{"compound": "orthorhombic HfPdAg", "space_group": "Cmcm, orthorhombic", "method": "r²SCAN", "calculated energy gap including spin-orbit interaction [eV]": 0.00}